DFT results

| formula | space group | system | method | remark | result |
|---|---|---|---|---|---|
| Hf3GeO8 | P-43m | - | r²SCAN | - | modulus of rigidity 99 GPa; E-modulus 263 GPa |
| Mo2Fe3O9 | P21 | - | r2SCAN+U | - | modulus of rigidity 39 GPa; E-modulus 108 GPa |
| GaCu2Mg | P63/mmc | - | r²SCAN | - | CIELAB lightness 85; a* coordinate in CIELAB color space -8; b* 8; C*ab 12 |
| LiPrS2O8 | P21/c | - | r²SCAN | - | effective mass of electrons along the crystallographic b axis 0.99 m₀; effective electron mass in the c direction 6.1 m₀; electron effective mass m* parallel to the reciprocal axis a* 38 m₀ |
| Al2SeS2 | I41md | - | r2SCAN and r2SCAN+rVV10 | - | ε∞ 4.41; ionic dielectric constant 2.24; refractive index (RI) 2.10; birefringence 0.044; normal-incidence reflectance below the band gap 0.126; electronic polarisability 15.3 Å³ per formula unit |
| zinc-blende ZnS | - | p-type transport | PBEsol on HSE06 bands+SOC | The power factor isn't converged with the carriers' mesh of wavevectors | DOS effective mass including valley degeneracy at 300 K 1.5 m₀; 300 K effective density of states of the band 4.5 ×10¹⁹ per cm³; modelled thermoelectric power at 1 × 10¹⁸ carriers/cm³ and 300 K 510 μV K⁻¹; highest model-predicted power factor (PF) at 300 K 12 μW/(cm K²); ε∞ 5.20; low-frequency dielectric constant ε(0) 8.4 |
| ordered Mg0.4Zn0.6S0.2Se0.8 | R3m | - | PET-OMat-S (machine-learned potential) | - | lowest zone-center optical phonon frequency (negative if imaginary) 31.18 1/cm; orientation-averaged phonon thermal conductivity at 300 K 9.909 W/mK; κL perpendicular to c at 300 K 11.48 W/mK; lattice thermal conductivity κL along c at 300 K 6.763 W/mK; κl,avg (300 K, no isotope scattering) 10.34 W/mK |
| ordered LaMg0.5Zn1.5Ag2 | P-4m2 | - | r²SCAN | - | mean atomic volume 22 A^3/atom |
| Ga3Cu4Ca2 | Cmce | - | r²SCAN | - | volume-normalised absorption cross-section of a small spherical particle in water over 400–700 nm 24 μm²/μm³; volume-normalised absorption cross-section of a small spherical particle in water over 700–1350 nm 2.9 μm²/μm³ |
| HfBiSrKO6 | F-43m | - | r²SCAN | - | density of states effective mass for electrons 0.78 m₀; Nc at 300 K 1.7e+19 cm^-3; spacing of the two lowest CBs 4.08 eV; effective mass (holes) 2.1 m₀; hole DOS mass mdh 7.1 m₀; effective density of states at the valence band edge at 300 K 4.8e+20 cm^-3 |
| TiAl31Bi16Sb16 | C2 | - | HSEsol | the magnetic order is undecided | largest site-resolved magnetic moment 0.94 Bohr magnetons; magnetisation μ0M 0.01 T |
| Ga4Ag6Mg | P-6m2 | - | r²SCAN | - | interband imaginary permittivity ε″ at 3 eV 11; interband imaginary permittivity ε″ at 5 eV 3.7 |
| beta-copper(II) pyroarsenate | - | - | r2SCAN shifted to the HSE06 gap | - | n(0) 1.91; ε∞ 3.64; real part of the complex refractive index at 589 nm 1.96; birefringence in the long-wavelength limit 0.099; optical anisotropy Δn (589 nm) 0.119; reciprocal dispersive power 22 |
| Eu2Co3O8 | C2/m | - | r2SCAN+U | - | hole effective mass mh* at 23° from the (001) normal 34 m₀ |
| Al6CrLi | P4/mmm | - | r²SCAN | - | R(450 nm) 65 %; R(550 nm) 67 %; R(633 nm) 66 %; R(650 nm) 66 % |
| KYb(C2O4)2·4H2O | C2/c | - | HSE06 | - | theoretical lowest direct bandgap 4.62 eV |
| MgAgNaSiTe4 | I-4 | - | HISS | - | theoretical bandgap energy 2.7 eV |
| PaCu4Ag | F-43m | - | r2SCAN+SOC | - | r2SCAN+SOC band gap 0.20 eV |
| CoGdSi3 | Fmm2 | - | HISS | - | D(E) averaged from about 0.4 eV below to about 0.4 eV above EF 0.217 states/eV per atom; near-EF spin polarization 3.02 %; maximum spin magnetic moment on a single atom 7.068 Bohr magnetons |
| ordered Hf0.25Ti0.75C | Pmmm | - | rev-vdW-DF2 | - | D(E) averaged from about 0.2 eV below to about 0.2 eV above EF 0.279 states/eV per atom |
| AlCsPo2 | C2/c | - | r2SCAN+rVV10 shifted to the HSE06 gap | - | n (λ = 589 nm, E at 37° to a) 2.63; refractive index along the b axis at 589 nm 2.76; n(589 nm) at 12° from c 2.81 |
| Ba2RhPaO6 | Fm-3m | - | r2SCAN shifted to the HSE06 gap | - | direct optical absorption onset E_onset at 10 μm⁻¹ 4.61 eV; optical absorption coefficient for vertical transitions at a wavelength of 589 nm 0.00 per μm; η_max of an ideal 0.5 μm thick solar cell (direct transitions only) 0.1 % |
| Ga6Ir7Y4 | Im-3m | - | r²SCAN | - | C11 245 GPa; C12 113 GPa; C44 83.5 GPa |
| SrMg3TiN4 | I41/a | Ti vacancy | r2SCAN with HSE06 band edges | - | zero-phonon line (ZPL) for hole capture at q = -2 1.82 eV; relaxation energy for hole capture in charge state -2 0.58 eV; average phonon energy for hole capture in charge state -2 49 meV; lower bound on the Huang–Rhys factor S for hole capture in charge state -2 11.8; classical nonradiative hole-trapping barrier (defect charge -2 before capture) 0.65 eV; luminescence band maximum for radiative capture of a hole by the defect with charge -2 1.23 eV |
| Pt4FeW | P4/mmm | - | r2SCAN+SOC | - | Fe orbital magnetic moment (spin quantization axis along c) 0.050 Bohr magnetons |
| BiY2Rb2O6 | C2/m | - | r2SCAN shifted to the HSE06 gap | - | refractive index n for 589 nm light polarised normal to (001) 1.91; refractive index at 589 nm for light polarized along a 2.16; refractive index along the b axis at 589 nm 2.17 |
| Co8Y3La | R3m | - | r²SCAN | - | unscreened plasma frequency 2.45 eV; √⟨v_F²⟩ 2.44 ×10⁵ m/s; ρλ 24.5 ×10⁻¹⁶ Ω m²; minimum unscreened plasma frequency 2.14 eV; largest intraband plasma frequency 2.60 eV; figure of merit ρλ along the optimal transport axis 21.9 ×10⁻¹⁶ Ω m² |
| Ni3FeGe | C2/c | - | r²SCAN | - | local magnetic moment on Fe 3.08 Bohr magnetons |
| Ga8Ni4Ca | I4/mmm | - | r²SCAN | - | unscreened Drude plasma energy 4.40 eV; lowest bare plasma energy over all polarisations 3.76 eV; lowest plasmon excitation energy 15.05 eV; negative of the ratio of the real to the imaginary part of the permittivity at 633 nm 0.08; solar absorptivity of the opaque material 40 %; daylight transmittance of a 10 nm film 25 % |
| C7H2Br2FN | P21/c | - | r2SCAN+rVV10 | - | effective mass of electrons along the crystallographic a axis 1.6 m₀; effective mass of electrons along the crystallographic b axis 26 m₀; effective electron mass in the c direction 33 m₀ |
| melt-quenched amorphous Al3NO3 | - | Ni on the Al site (NiAl), site-averaged | HSE06 | this method missed its lab check in oxides; a learned potential made the glass; only 2 of 6 sites gave a value | ε_vert(+1→0) − E_VBM 1.49 eV; vertical trap depth below the conduction band edge for q = +1 → 0 3.08 eV; ε_vert(-1→-2) − E_VBM 5.02 eV; vertical trap depth below the conduction band edge for q = -1 → -2 -0.59 eV |
| V2AgF11 | I4/mcm | - | r²SCAN | - | distance between the nearest vanadium and fluorine atoms 1.70 Å; distance between the nearest silver and fluorine atoms 2.56 Å |